First-principles data

tetragonal Fe3Co3Ni2 [P4mm, tetragonal]; DFT (PBEsol); volume of the conventional unit cell 86.48 Å³; number of atoms in the cell 8; volume per atom 10.81 Å³
tetragonal TiPtHg [P4/nmm, tetragonal]; r2SCAN+SOC; volume of the unit cell 105.5 Å³; number of atoms in the cell 6